DFT results

compound; space group; functional; remark; result
Bi₃O₆Sm; No. 206; r²SCAN; -; "unit cell volume (Z = 8) 1351 Å³; volume per atom 16.89 Å³"
PbSb2Te4; R-3m; r2SCAN+rVV10; -; "unit cell volume (hexagonal axes) 700.3 Å³; number of atoms in the cell 21"
N₅Sc₃Y₂; No. 139; PET-OMAD-S (machine-learned potential); -; unit cell volume (20 atoms) 250.0 Å³
Rh₂TeZn; No. 225; r2SCAN+rVV10; -; "unit cell volume 246.2 Å³; number of atoms in the cell 16"
Hg₂S₃Zn; No. 36; r²SCAN; -; unit cell volume (24 atoms) 566.4 Å³
CHP₅O₃; No. 9; SevenNet-0+D3(BJ) (machine-learned potential); doubtful: it relaxed to a cell whose proportions differ from the given one's by over 8%; unit cell volume (40 atoms) 520.8 Å³
Al₆CoCu₃; No. 156; r²SCAN; -; "unit cell volume 141.8 Å³; number of formula units Z 1; volume per atom 14.18 Å³"
Ba₂Cl₈CsV; No. 10; r2SCAN+U+rVV10; -; "unit cell volume 368.3 Å³; number of atoms in the cell 12; volume per atom 30.69 Å³"
Nb3VP4; P3m1; DFT-LDA; -; "unit cell volume 119.3 Å³; number of formula units Z 1; volume per atom 14.92 Å³"
SnTe₄Ti; No. 10; r2SCAN+rVV10; -; "unit cell volume 183.2 Å³; number of formula units Z 1; volume per atom 30.53 Å³"
AlAuHo; No. 62; r²SCAN; -; "unit cell volume (Z = 4) 244.3 Å³; volume per atom 20.36 Å³"
Cu₃NbSe₄ (copper niobium selenide); No. 121; vdW-DF2; -; unit cell volume (Z = 2) 394.8 Å³